Simulation summary

r²SCAN gives chromium monocarbide (space group P6_3/mmc) an electronic DOS in a window of about ±0.4 eV centered on the Fermi energy of 0.550 states/eV per atom.
r²SCAN predicts that Zn4AuNi2 (space group I4/mmm) has an unscreened free-carrier plasma energy ħω_p of 5.66 eV, a lowest of the three principal unscreened plasma energies of 4.20 eV, an energy of the lowest plasmon mode of 12.31 eV, a plasmonic FOM (−Re ε/Im ε) at 633 nm of 0.61, a solar absorptance α_s (opaque) of 31 % and a VLT (10 nm film) of 31 %.
r2SCAN with spin–orbit coupling gives CuInSnS4 (space group Imma) (remark: The undoped crystal's own electrons and holes change the coefficient by 10 μV/K or more up to 10¹⁸ per cm³ at 600 K and up to 10¹⁹ at 900 K, and the second set's often at heavier doping and lower temperature too. Those values, of which some even have their sign reversed, hang on the gap, and on giving electrons and holes the same relaxation time. r2SCAN usually makes a gap too narrow. HSE06 gives these bands a gap of 1.32 eV) a thermopower of the undoped material at 600 K assuming DOS-proportional scattering of -544 μV/K and a thermopower of the undoped material at 900 K assuming DOS-proportional scattering of -383 μV/K.
HSE06 predicts that electrons in the conduction band of SmNaTe2 (space group R-3m) has a S at carrier concentration 1e+18 cm⁻³ and T = 300 K of -507 μV/K, a S at carrier concentration 1e+19 cm⁻³ and T = 300 K of -311 μV/K, a S at carrier concentration 1e+20 cm⁻³ and T = 300 K of -134 μV/K and a S at carrier concentration 1e+21 cm⁻³ and T = 300 K of -36 μV/K.
r2SCAN+U gives MnLiK2O4 (space group C2/m) an rms displacement of Mn along the a axis at 298 K of 0.097 angstrom, a √⟨u_b²⟩ of Mn at 298 K of 0.092 angstrom, a √⟨u_c²⟩ of Mn at 298 K of 0.081 angstrom, an rms displacement of O along the a axis at 298 K of 0.137 angstrom, a √⟨u_b²⟩ of O at 298 K of 0.126 angstrom and a √⟨u_c²⟩ of O at 298 K of 0.120 angstrom.
r²SCAN predicts that Y3ZnN (space group Pnma) has a wavelength of the reflectance dip of 480 nm and a R_min at the reflectivity dip of 43 %.
r²SCAN gives AgMg11Ba (space group C2/m) a bulk modulus K of 37 GPa.
r2SCAN with spin–orbit coupling gives p-type transport in CuAg2SbS4 (space group I-42m) (remark: The undoped crystal's own electrons and holes change the coefficient by 10 μV/K or more up to 10¹⁹ per cm³ at 300 K, up to 10²⁰ at 600 K and up to 10²⁰ at 900 K, and the second set's often at heavier doping and lower temperature too. Those values, of which some even have their sign reversed, hang on the gap, and on giving electrons and holes the same relaxation time. r2SCAN usually makes a gap too narrow. HSE06 gives these bands a gap of 0.68 eV) a maximum S²σ/τ at room temperature of 14 ×10¹⁰ W/(m K² s), a maximum S²σ/τ at 600 K of 41 ×10¹⁰ W/(m K² s) and a maximum S²σ/τ at 900 K of 56 ×10¹⁰ W/(m K² s).